cubic double perovskite WMgBa2O6, at 600 K / r2SCAN / cubic force at classical thermal amplitudes (% of harmonic): 21 / 100 × τ_4ph⁻¹/τ_total⁻¹ for heat-carrying modes: 12 / percentage of lattice thermal conductivity from wave-like tunnelling: 12
RuCaO4 (space group I41/amd), at 300 K / r2SCAN / cubic force at classical thermal amplitudes (% of harmonic): 17 / 100 × τ_4ph⁻¹/τ_total⁻¹ for heat-carrying modes: 19 / percentage of lattice thermal conductivity from wave-like tunnelling: 14
M-YTaO4 (space group C2/c), at 600 K / r2SCAN / cubic force at classical thermal amplitudes (% of harmonic): 20 / 100 × τ_4ph⁻¹/τ_total⁻¹ for heat-carrying modes: 11 / percentage of lattice thermal conductivity from wave-like tunnelling: 20
ordered Cd0.5Zn0.5Se (space group I-42d), at 300 K / r²SCAN+rVV10 / cubic force at classical thermal amplitudes (% of harmonic): 22 / 100 × τ_4ph⁻¹/τ_total⁻¹ for heat-carrying modes: 18 / percentage of lattice thermal conductivity from wave-like tunnelling: 2
olivine-type EuNaGeO4, at 600 K / r2SCAN / cubic force at classical thermal amplitudes (% of harmonic): 25 / 100 × τ_4ph⁻¹/τ_total⁻¹ for heat-carrying modes: 10 / percentage of lattice thermal conductivity from wave-like tunnelling: 21
RhFeSr3O6 (space group R-3c), at 300 K / r²SCAN+U / cubic force at classical thermal amplitudes (% of harmonic): 15 / 100 × τ_4ph⁻¹/τ_total⁻¹ for heat-carrying modes: 5 / percentage of lattice thermal conductivity from wave-like tunnelling: 10
CaH2P2O7 (space group C2/c), at 300 K / r2SCAN / cubic force at classical thermal amplitudes (% of harmonic): 14
Mn2SnS6 (space group C2/m), at 600 K / r²SCAN+rVV10 / cubic force at classical thermal amplitudes (% of harmonic): 24 / 100 × τ_4ph⁻¹/τ_total⁻¹ for heat-carrying modes: 9 / percentage of lattice thermal conductivity from wave-like tunnelling: 3
TaErO4 (space group C2/c), at 300 K / r2SCAN / cubic force at classical thermal amplitudes (% of harmonic): 14 / 100 × τ_4ph⁻¹/τ_total⁻¹ for heat-carrying modes: 5 / percentage of lattice thermal conductivity from wave-like tunnelling: 7
Sr6Te5Se (space group C2/m), at 300 K / r²SCAN+rVV10 / cubic force at classical thermal amplitudes (% of harmonic): 20 / 100 × τ_4ph⁻¹/τ_total⁻¹ for heat-carrying modes: 12
Al5CuSe8 (space group P-42m), at 300 K / r2SCAN / cubic force at classical thermal amplitudes (% of harmonic): 18 / 100 × τ_4ph⁻¹/τ_total⁻¹ for heat-carrying modes: 10 / percentage of lattice thermal conductivity from wave-like tunnelling: 2
A15 Nb3Si (space group Pm-3n), at 600 K / r2SCAN / cubic force at classical thermal amplitudes (% of harmonic): 22 / 100 × τ_4ph⁻¹/τ_total⁻¹ for heat-carrying modes: 12 / percentage of lattice thermal conductivity from wave-like tunnelling: 4
CrAsS3 (space group Pnma), at 600 K / r²SCAN+rVV10 / cubic force at classical thermal amplitudes (% of harmonic): 23 / 100 × τ_4ph⁻¹/τ_total⁻¹ for heat-carrying modes: 11 / percentage of lattice thermal conductivity from wave-like tunnelling: 7
FeAuO4 (space group I41md), at 600 K / r²SCAN+U / cubic force at classical thermal amplitudes (% of harmonic): 19 / 100 × τ_4ph⁻¹/τ_total⁻¹ for heat-carrying modes: 19 / percentage of lattice thermal conductivity from wave-like tunnelling: 8
AlHoO3 perovskite, at 300 K / r2SCAN / cubic force at classical thermal amplitudes (% of harmonic): 12 / 100 × τ_4ph⁻¹/τ_total⁻¹ for heat-carrying modes: 5 / percentage of lattice thermal conductivity from wave-like tunnelling: 5
ordered Mg0.2Cd0.8Te (space group I-4m2), at 300 K / r²SCAN+rVV10 / cubic force at classical thermal amplitudes (% of harmonic): 24 / 100 × τ_4ph⁻¹/τ_total⁻¹ for heat-carrying modes: 32 / percentage of lattice thermal conductivity from wave-like tunnelling: 3